DFT results

According to DFT-PBE, rhombohedral Al2O3 in R-3m, #166 (remark: doubtful) has a cell volume V (hexagonal axes, 15 atoms) of 370.3 Å³ and a volume per atom of 24.69 Å³.

At the DFT-PBE level, tetragonal AlCo2Y2As in P4mm, #99 shows a volume of the conventional unit cell of 110.9 Å³, a number of formula units Z of 1 and a volume per atom of 18.49 Å³.

At the BEEF-vdW level, tetragonal Sn2Zn4Cd3Mg3 in I4/mmm, #139 shows a unit cell volume of 511.0 Å³ and a number of formula units Z of 2.

At the PET-OMat-S+D3(BJ) (machine-learned potential) level, orthorhombic GeH3Cl in Cmc21, #36 shows a cell volume V of 316.0 Å³ and a number of atoms in the cell of 20.

At the DFT-PBEsol level, Cd4Se3S in P-43m shows a volume of the conventional unit cell of 218.7 Å³ and a number of atoms in the cell of 8.

According to PBEsol0, rhombohedral Pb4MgSSe4 in R3m, #160 has a volume of the unit cell (hexagonal axes, 30 atoms) of 1014 Å³ and a volume per atom of 33.81 Å³.

According to HISS+SOC, rhombohedral Ga2PSb in R3m, #160 has a unit cell volume (hexagonal axes) of 575.6 Å³ and a number of formula units Z of 6.

According to AM05, L12 Co3Ti in Pm-3m, #221 has a unit cell volume (Z = 1) of 44.38 Å³.

According to DFT-r2SCAN, AgBi16Zr15O56 in P1 has a cell volume V of 1308 Å³ and a number of atoms in the cell of 88.

According to HSEsol, NiPt5Cu4Ga2 in C2/m has a volume of the unit cell (24 atoms) of 314.5 Å³.

According to EAM (force field), hcp Ni in P63/mmc, #194 has a unit cell volume (2 atoms) of 21.78 Å³ and a volume per atom of 10.89 Å³.

At the r2SCAN+D3(BJ)-ATM level, Cs2PdS2 in Immm shows a cell volume V (10 atoms) of 288.4 Å³.

According to DFT (LDA), trigonal Ta2CO in P3m1, #156 has a volume of the unit cell (4 atoms) of 52.21 Å³.

According to DFT-PBEsol, monoclinic Al3Te2Se2 in C2/m, #12 has a unit-cell volume of 321.3 Å³, a number of atoms in the cell of 14 and a volume per atom of 22.95 Å³.

At the DFT-r2SCAN level, tetragonal ZnLu2Si in P4/mmm, #123 shows a conventional cell volume of 80.01 Å³ and a number of atoms in the cell of 4.

According to MACE-MPA-0 (machine-learned potential), B2 ZrIr has a unit cell volume (Z = 1) of 36.61 Å³ and a volume per atom of 18.30 Å³.

According to DFT-PBE, cubic PbCo2V in Fm-3m, #225 has a unit cell volume (Z = 4) of 229.7 Å³ and a volume per atom of 14.36 Å³.

According to DFT-r2SCAN, orthorhombic ZnGaFe in Pmmm, #47 (remark: doubtful) has a cell volume V of 47.55 Å³ and a number of atoms in the cell of 3.

According to r2SCAN+U+rVV10, K3Ag2VCl9 in P-3m1 has a volume of the conventional unit cell (15 atoms) of 381.6 Å³.

According to r2SCAN+rVV10, monoclinic AuFrCl4 in C2/c, #15 has a cell volume V (24 atoms) of 745.9 Å³ and a volume per atom of 31.08 Å³.

At the r2SCAN+rVV10 level, orthorhombic HfK2SeS2 in Cmcm, #63 shows a unit cell volume (24 atoms) of 690.0 Å³ and a volume per atom of 28.75 Å³.

According to r2SCAN+U, monoclinic Ga2Fe3Li5O10 in Pm, #6 has a unit cell volume of 215.8 Å³, a number of formula units Z of 1 and a volume per atom of 10.79 Å³.

At the optB86b-vdW level, 2H-TaSe2 shows a volume of the conventional unit cell of 130.9 Å³, a number of atoms in the cell of 6 and a volume per atom of 21.81 Å³.

According to DFT-r2SCAN, tetragonal ULaO4 in I41/amd, #141 has a volume of the conventional unit cell of 331.7 Å³ and a number of formula units Z of 4.